{"formula": "Sr₄CrRuTc₂O₁₂", "sg": "P4/m", "xc": "r2SCAN+U", "net magnetic moment [μB per atom]": 0.00}
{"formula": "SrAcCuH₆", "sg": "Cm", "xc": "r2SCANh", "net magnetic moment [μB per atom]": 0.00}
{"formula": "KMo₃Se₉", "sg": "P1", "xc": "r2SCAN+rVV10", "net magnetic moment [μB per atom]": 0.00}
{"formula": "LaAsTe", "sg": "Pnma", "xc": "DFT (PBE)", "net magnetic moment [μB per atom]": 0.00}
{"formula": "MnNiRh₃Ga₃", "sg": "R-3m", "xc": "DFT (PBE)", "net magnetic moment [μB per atom]": 0.00}
{"formula": "NaHfMnH₆", "sg": "F-43m", "xc": "DFT (PBE)", "net magnetic moment [μB per atom]": 0.00}
{"formula": "LiSrNiF₆", "sg": "Pmmm", "xc": "r2SCAN+U", "net magnetic moment [μB per atom]": 0.00}
{"formula": "La2AlSi3", "sg": "Imm2", "xc": "r2SCAN+rVV10", "net magnetic moment [μB per atom]": 0.00}